## Hf3Rh5 on GaN(10-10)
DFT-r2SCAN results
interface energy E$_{int}$: 0.49 J/m2

## monoclinic dicopper sulfate (C2/c), temp. 300 K
DFT-r2SCAN results
third- to second-order force ratio F$_{3}$/F$_{2}$ in percent at classical thermal displacements: 16